Computed values

| Compound | Space group | System | Method | Hole mobility μh along the most favorable axis, calculated with full matrix elements [cm²/Vs] | Weighted hole mobility μ(m*_DOS/me)^(3/2) [cm²/Vs] | Momentum scattering time of holes [fs] | Absolute value of the Seebeck coefficient S at p = 10¹⁸ cm⁻³ (p-type, same model) [μV/K] | Acoustic-phonon share of the inverse hole mobility 1/μh (nearest 5%) [%] | Hole DOS effective mass from the HSE06 band structure [mₑ] |
|---|---|---|---|---|---|---|---|---|---|
| BeTe | F-43m | carriers: holes | PBEsol, with HSE06's band energies | 780 | 360 | 160 | 370 | 35 | 0.60 |